Calculated properties

Task: estimate the r2SCAN result for orthorhombic TiNbSb (Pnma).
Answer: unit-cell volume (12 atoms) 231.0 Å³ and volume per atom 19.25 Å³